r2SCAN+U gives Rb3MnO3 in P21/c a S_vib at 50 K of 33.6 J/(mol K), a S_vib at 100 K of 88.2 J/(mol K), a S_vib at 200 K of 170.8 J/(mol K), a S_vib at 298 K of 229.6 J/(mol K), a S_vib at 600 K of 343.0 J/(mol K) and a S_vib at 1000 K of 430.5 J/(mol K).

PBEsol+DMFT predicts that Fe3B2 in P4/mbm has a Sommerfeld coefficient γ of 81.15 mJ/(mol K²).

r2SCAN, harmonic, at constant volume predicts that Ag2CdSnSe2S2 in C2 has a C_V(298 K) from r2SCAN harmonic phonons of 188.8 J/(mol K).

DFT-r2SCAN predicts that CaLaAl4 in F-43m has an E above hull of 17 meV/atom, an E_coh per atom of 3.83 eV atom⁻¹, a density of states at the Fermi level of 0.61 per eV per atom, a bare Sommerfeld coefficient of 8.64 mJ/(mol K²) and a density of 3.63 g/cc.

PBEsol+DMFT predicts that Mn5Pt in Cmmm has a Sommerfeld coefficient γ of 72.72 mJ/(mol K²).

DFT-r2SCAN predicts that Y4GeAs2 in I-42d has an E above hull of 85 meV/atom, an E_coh per atom of 5.03 eV atom⁻¹, a density of states at the Fermi level of 0.55 per eV per atom, a bare Sommerfeld coefficient of 9.03 mJ/(mol K²) and a density of 5.70 g/cc.

DFT-r2SCAN gives Ni5Sn in Cmmm an E above hull of 51 meV/atom, an E_coh per atom of 4.46 eV atom⁻¹, a density of states at the Fermi level of 0.98 per eV per atom, a bare Sommerfeld coefficient of 13.80 mJ/(mol K²), a density of 9.58 g/cc and a heat of formation with spin-orbit effects included of -0.038 eV atom⁻¹.

r2SCAN, harmonic, at constant volume gives MgBeS2 in I-42d a C_V(298 K) from r2SCAN harmonic phonons of 80.8 J/(mol K).

PBEsol+DMFT gives Co6PtNi in C2/m (-2.4% uniaxial strain along [100]) a Sommerfeld coefficient γ of 122.00 mJ/(mol K²).

DFT-r2SCAN gives Cu7In3 with 6 of 28 Cu atoms replaced by Ni a reaction volume change ΔV/V_0 (elements → compound) of -10.25 %, a formation enthalpy ΔH_f of -0.0628 eV/atom and an energy with respect to the most stable combination of other phases of 0.0303 eV/atom.

r2SCAN, quasi-harmonic to first order, at constant pressure, with the electrons' part, if any predicts that GaAsO4 in P21/c has a heat capacity at constant pressure at 300 K (r2SCAN) of 105.0 J/(mol K). Measurements on GaAsO4 (P3121) find a heat capacity of 118.26 J/(mol K) (298 K).

DFT-r2SCAN predicts that Cu3Ag in P21/m has an E above hull of 93 meV/atom, an E_coh per atom of 3.54 eV atom⁻¹, a density of states at the Fermi level of 0.28 per eV per atom, a bare Sommerfeld coefficient of 2.68 mJ/(mol K²) and a density of 9.56 g/cc.

PET-OMAD-S (machine-learned potential) gives MgZrCuAg in F-43m a lowest q = 0 optical phonon frequency ν_opt (minus sign if imaginary) of 98.82 cm-1, an average linear thermal expansion coefficient at 300 K of 13.85 10⁻⁶/K, an average Grüneisen parameter at 300 K of 1.795, a heat capacity at constant pressure (300 K) of 97.00 J/(mol K) and an entropy at 298.15 K of 148.56 J/(mol K).

PBEsol+DMFT predicts that Y4Ni3PdAs4 in Pmm2 has a Sommerfeld coefficient γ of 9.46 mJ/(mol K²).

DFT-r2SCAN predicts that BaLa3Mg4 in Pmmm has an E above hull of 45 meV/atom, an E_coh per atom of 2.66 eV atom⁻¹, a density of states at the Fermi level of 0.96 per eV per atom, a bare Sommerfeld coefficient of 18.08 mJ/(mol K²) and a density of 4.02 g/cc.

DFT-r2SCAN gives Ti3Cu in P4/mmm an E above hull of 37 meV/atom, an E_coh per atom of 4.54 eV atom⁻¹, a density of states at the Fermi level of 0.72 per eV per atom, a bare Sommerfeld coefficient of 6.80 mJ/(mol K²) and a density of 5.48 g/cc.